{"formula": "rhombohedral AlSbTe3", "sg": "R3m, No. 160", "xc": "HSE06+D3", "E_form [eV atom⁻¹]": -0.24}
{"formula": "monoclinic AgMn3Ni", "sg": "Cm, No. 8", "xc": "rev-vdW-DF2", "remark": "doubtful: it includes the strain energy of another functional's geometry", "E_form [eV atom⁻¹]": 0.36}
{"formula": "cubic CIn3", "sg": "Pm-3m, No. 221", "xc": "r2SCAN", "E_form [eV atom⁻¹]": 1.13}
{"formula": "orthorhombic Cl2FeO2Sc", "sg": "Pmm2, No. 25", "xc": "r2SCAN+U+rVV10", "E_form [eV atom⁻¹]": -2.34}
{"formula": "rubidium iron feldspar (FeO8RbSi3)", "xc": "r2SCAN+U", "E_form [eV atom⁻¹]": -2.77}
{"formula": "Pm6UO12", "sg": "R-3", "xc": "r2SCAN", "E_form [eV atom⁻¹]": -3.71}
{"formula": "Bi2Sn3P6", "sg": "R3m", "xc": "PBEsol", "E_form [eV atom⁻¹]": 0.03}
{"formula": "tetragonal COTi4", "sg": "I-4m2, No. 119", "xc": "r2SCAN", "E_form [eV atom⁻¹]": -1.35}
{"formula": "monoclinic ordered In0.25Ga0.75Te0.25Se0.75", "sg": "Cm, No. 8", "xc": "rVV10", "E_form [eV atom⁻¹]": -0.45}
{"formula": "orthorhombic BaGaSi5", "sg": "Pnma, No. 62", "xc": "r2SCAN", "E_form [eV atom⁻¹]": -0.18}
{"formula": "hexagonal SrZn", "sg": "P6_3/mmc, No. 194", "xc": "r2SCAN+rVV10", "E_form [eV atom⁻¹]": -0.20}
{"formula": "hexagonal Al3SiY2", "sg": "P6/mmm, No. 191", "case": "NSP calculation", "xc": "r2SCAN", "E_form [eV atom⁻¹]": -0.58}